DFT results

r²SCAN gives Ti3Si5C8 in P3m1 a unit cell volume (Z = 1) of 181.8 Å³.
GGA-PBE gives InGaScAs3 in I4mm a unit cell volume of 269.7 Å³ and a number of formula units Z of 2.
GGA-PBEsol predicts that Sc4Pd3 in R-3m has a unit cell volume (hexagonal axes) of 403.3 Å³ and a number of formula units Z of 3.
r2SCAN+rVV10 predicts that cesium germanium iodide in Pmn2_1 has a unit cell volume (Z = 2) of 420.8 Å³.
r²SCAN predicts that danburite (CaSi2B2O8) has a unit cell volume of 545.5 Å³ and a number of atoms in the cell of 52.
SevenNet-l3i5 (machine-learned potential) gives Au2O in Imma (remark: doubtful: it relaxed to a cell whose proportions differ from the given one's by over 8%) a unit cell volume (Z = 4) of 210.8 Å³ and a volume per atom of 17.57 Å³.
SevenNet-0 (machine-learned potential) gives Hf3Ir3Co3Al2In in Imm2 a unit cell volume (Z = 2) of 370.8 Å³ and a volume per atom of 15.45 Å³.
PET-OMat-S (machine-learned potential) predicts that CoMn in R-3m has a unit cell volume (hexagonal axes, Z = 3) of 62.29 Å³ and a volume per atom of 10.38 Å³.
PBE+D3(BJ) gives HfZrNb2S8 in P2/m a unit cell volume of 236.6 Å³, a number of formula units Z of 1 and a volume per atom of 19.72 Å³.
GFN1-xTB (tight binding) gives Ti5SnN6 in C2/m a unit cell volume (Z = 2) of 215.4 Å³.
GGA-PBE gives Pd in Fm-3m a unit cell volume (4 atoms) of 60.94 Å³.
GGA-PBEsol predicts that HfTiNb2Ge8 in C222 has a unit cell volume of 391.5 Å³ and a number of atoms in the cell of 24.
SevenNet-0 (machine-learned potential) gives MgCdS2 in R3m a unit cell volume (hexagonal axes, 24 atoms) of 592.4 Å³.
r²SCAN predicts that Sr2VO4I in Pbcm has a unit cell volume of 589.8 Å³, a number of atoms in the cell of 32 and a volume per atom of 18.43 Å³.
GGA-PBEsol predicts that Ge in P21/m has a unit cell volume (10 atoms) of 235.8 Å³.
PET-OMat-S (machine-learned potential) gives AuSn3Sb in P21/c a unit cell volume of 570.5 Å³ and a number of atoms in the cell of 20.
PET-OMat-S (machine-learned potential) gives YInN2 in P4/mmm a unit cell volume (4 atoms) of 56.13 Å³.
MACE-MPA-0 (machine-learned potential) gives Zr2HfO6 in P-3m1 a unit cell volume of 101.3 Å³ and a number of atoms in the cell of 9.
GGA-PBEsol predicts that Pb3Ti3WO12 in R3 has a unit cell volume (hexagonal axes) of 1001 Å³ and a number of atoms in the cell of 57.
GGA-PBEsol gives TaNbN2 in P321 a unit cell volume of 134.5 Å³ and a number of formula units Z of 3.
r²SCAN predicts that Pt2As in C2/m has a unit cell volume of 198.2 Å³ and a number of atoms in the cell of 12.
r2SCAN+rVV10 gives K2PtBr4 in P4/mmm a unit cell volume (7 atoms) of 227.2 Å³.
GGA-PBE gives 2H-barium manganite in P6_3/mmc (remark: not the ground state) a unit cell volume of 144.2 Å³ and a number of formula units Z of 2.
GGA-PBEsol gives PbTa5C3Ge3 in P3m1 a unit cell volume (12 atoms) of 212.6 Å³.
r²SCAN gives Mn3Co4Si in I4/mmm a unit cell volume of 178.9 Å³, a number of atoms in the cell of 16 and a volume per atom of 11.18 Å³.
r2SCAN+rVV10 predicts that Ni3GaAs3 in Cm has a unit cell volume (Z = 2) of 199.9 Å³.
PET-OMat-S (machine-learned potential) gives LaAuZnAs2 in P3m1 a unit cell volume (Z = 1) of 116.2 Å³.
r2SCAN+rVV10 predicts that Rb3Ni3In5 in P-6m2 has a unit cell volume of 392.3 Å³, a number of atoms in the cell of 11 and a volume per atom of 35.66 Å³.
PET-OMAD-S+D3(BJ) (machine-learned potential) predicts that strontium titanate in Imma has a unit cell volume of 230.2 Å³ and a number of formula units Z of 4.
r2SCAN+rVV10 predicts that CuNbI6 in Amm2 has a unit cell volume of 1155 Å³, a number of atoms in the cell of 32 and a volume per atom of 36.09 Å³.
r2SCAN+U predicts that VO in Pmmn has a unit cell volume (4 atoms) of 40.04 Å³.
PBE+U predicts that Eu3NbB7 in Cmcm has a unit cell volume of 591.4 Å³ and a number of atoms in the cell of 44.